Calculated properties

Task: estimate the PBEsol result for ordered Hf0.5Zr0.5N (No. 166) (compare: structure).
Answer: electronic band gap from the PBE functional revised for solids (PBEsol) 0.00 eV